tetragonal Rb$_3$Cr$_2$Cl$_7$ in I4/mmm, tetragonal; r2SCAN+U+rVV10; average volume per atom 26.3 A^3/atom
cubic Sc$_3$GaC in Pm$\bar{3}$m, cubic, (111) surface plane, C termination above Sc$_3$Ga and, on the other side, Sc$_3$Ga termination above C; r2SCAN; avg. surface energy γ$_s$ 2.31 J m⁻²; mean tensile surface stress τ (in-plane average) 0.1 N/m